DFT results

Formula; Space group; Functional; Volume [Å³/atom]
Mo5N4; #62; r²SCAN; 10.7